DFT results

formula & symmetry & theory & remark & result \\
\hline
Ca2OsGaO6 & Fm-3m & GGA-PBEsol & not the ground state & unit cell volume (40 atoms) 457.2 Å³ \\
AuSc$_{2}$Tl & P4/mmm, no. 123 & r²SCAN+SOC & - & conventional cell volume 84.16 Å³; number of atoms in the cell 4 \\
CuTi$_{2}$ & Fmmm, no. 69 & PET-MAD-S 1.6 (machine-learned potential) & - & volume of the unit cell 183.0 Å³; number of formula units Z 4 \\
CeMgNi4 & F-43m & r²SCAN & - & unit cell volume (24 atoms) 337.4 Å³ \\
Ag & Im$\bar{3}$m, no. 229 & PBE+D3(BJ) & - & unit cell volume 33.97 Å³; number of atoms in the cell 2 \\
CuMnNaTe$_{2}$ & Fdd2, no. 43 & r²SCAN & - & cell volume 1080 Å³; number of atoms in the cell 40; volume per atom 27.00 Å³ \\
AcNiZn$_{2}$ & Cmcm, no. 63 & r²SCAN & - & cell volume 319.4 Å³; number of atoms in the cell 16 \\
Al$_{3}$Ta$_{2}$W & R$\bar{3}$m, no. 166 & r²SCAN & - & cell volume (hexagonal axes) 287.8 Å³; number of formula units Z 3; volume per atom 15.99 Å³ \\
RuCo2Ni & P4/mmm & optB88-vdW & - & cell volume V (Z = 1) 46.46 Å³ \\
Pr2Sm2O4Se3 & Amm2 & HSE & - & cell volume 436.5 Å³; number of atoms in the cell 22; volume per atom 19.84 Å³ \\
C$_{2}$FeLaMo & I$\bar{4}$m2, no. 119 & MACE-MPA-0 (machine-learned potential) & - & cell volume V 141.5 Å³; number of formula units Z 2 \\
OsGa3 & P42/mnm & N12 & - & volume of the unit cell (16 atoms) 278.8 Å³ \\